{"formula": "LaAgSi₂", "sg": "No. 63", "xc": "HSE06", "cell volume V [Å³]": 325.8, "number of atoms in the cell": 16}
{"formula": "PdNi", "sg": "No. 166", "xc": "SevenNet-0 (machine-learned potential)", "volume of the unit cell (hexagonal axes) [Å³]": 80.65, "number of formula units Z": 3}
{"formula": "Rb₂OsO₄", "sg": "No. 121", "xc": "r²SCAN", "cell volume [Å³]": 347.1, "number of formula units Z": 2}
{"formula": "CsSiN", "sg": "No. 129", "xc": "r²SCAN", "unit-cell volume [Å³]": 199.7, "number of atoms in the cell": 6}